Crystal	Symmetry	Theory	Result
Li4C4As	P21/m, monoclinic	DFT-PBEsol	unit cell volume (18 atoms) 216.0 Å³
lautite (CuAsS)	Pnma	PET-OMat-S (machine-learned potential)	volume of the conventional unit cell (Z = 4) 236.6 Å³
PtAuSn2	P-3m1, trigonal	r2SCAN+rVV10	unit cell volume 84.72 Å³; number of atoms in the cell 4
SnSb6Te10	R-3m	r2SCAN+D3(BJ)-ATM	unit-cell volume (hexagonal axes, Z = 3) 1675 Å³
AuCu2GaTe4	Amm2, orthorhombic	MACE-MPA-0 (machine-learned potential)	cell volume (Z = 2) 456.6 Å³
ThCr2Si2-type GdIr2Si2	-	PET-OMat-S (machine-learned potential)	volume of the conventional unit cell (10 atoms) 168.6 Å³; volume per atom 16.86 Å³
Ca3Si4	Immm, orthorhombic	DFT-r2SCAN	volume of the conventional unit cell (14 atoms) 312.3 Å³; volume per atom 22.31 Å³
Tm2Zn17	R-3m, rhombohedral	DFT-r2SCAN	unit-cell volume (hexagonal axes) 868.1 Å³; number of atoms in the cell 57; volume per atom 15.23 Å³
Y2Ag3	I4/mmm, tetragonal	rev-vdW-DF2	unit cell volume (Z = 2) 220.3 Å³; volume per atom 22.03 Å³
K3SbSe4	R3c, rhombohedral	r2SCAN+rVV10	unit cell volume (hexagonal axes) 1510 Å³; number of formula units Z 6; volume per atom 31.45 Å³
rosiaite-type MnSb2O6	-	HISS	cell volume (Z = 1) 108.1 Å³; volume per atom 12.02 Å³
HgBS	P-3m1	r2SCAN+rVV10	volume of the conventional unit cell 210.6 Å³; number of atoms in the cell 12
Cu2Al5	R-3m, rhombohedral	EAM (force field)	cell volume (hexagonal axes, 21 atoms) 323.2 Å³
Li4CuZnO4	Pmm2, orthorhombic	DFT-r2SCAN	volume of the conventional unit cell (Z = 2) 192.8 Å³
La4BiSb3	Pm-3m, cubic	DFT-PBEsol	cell volume V (8 atoms) 271.5 Å³; volume per atom 33.94 Å³
Ge3Sn3N8	Pm, monoclinic	optB88-vdW	conventional cell volume 205.7 Å³; number of formula units Z 1